Computed values

[DD-r2SCANH] HfSiC2 (P63mc, No. 186), substitutional Al on the Si site (Al_Si) (site 1 of 2), 8.33% Al doping: theoretical gap between filled and empty levels = 0.000 eV
[DFT (LDA)] In4PAs2Sb (P1, No. 1), neutral Cu at an interstitial site (Cu_i), supercell of 32 atoms: theoretical gap between filled and empty levels = 0.000 eV
[hybrid DFT (HSE06)] SiC (P3m1), Li substituting for Si (site 5 of 5), 1 in 35: theoretical gap between filled and empty levels = 1.208 eV, net spin moment of the cell = 3 μB, largest spin moment on one atom = 0.311 μB
[DFT-PBEsol] CuGaW2O8 (C2/c), P substituting for O (next to 1 Cu and 2 W), 1 in 32: theoretical gap between filled and empty levels = 0.169 eV
[r2SCAN+SOC] ordered In0.875Al0.125Sb (P1, No. 1): theoretical gap between filled and empty levels = 0.040 eV
[MS1] BaIn2Ir4Sn4 (I-42m, No. 121), substitutional As on the Sn site (As_Sn), on 1 of 12 sublattice sites: theoretical gap between filled and empty levels = 0.000 eV
[DFT-PBEsol] chalcopyrite CuInS2 (I-42d), Tl substituting for In, 10% Tl: theoretical gap between filled and empty levels = 0.000 eV
[DFT (LDA)] beta-PbO2, substitutional Lu on the Pb site (Lu_Pb), 25% Lu doping (remark: doubtful: the moment doesn't fit the electron count, so bands are partly filled on this k-mesh): theoretical gap between filled and empty levels = 0.000 eV
[PBEsol0] InAlPAs (R3m), neutral Al-on-P antisite (next to 1 Al and 3 In), 32-atom cell: theoretical gap between filled and empty levels = 0.000 eV
[SOGGA] ordered Hg0.75Zn0.25Te (R3m, No. 160), substitutional In on the Hg site (In_Hg) (site 3 of 3), on 1 of 12 sublattice sites: theoretical gap between filled and empty levels = 0.000 eV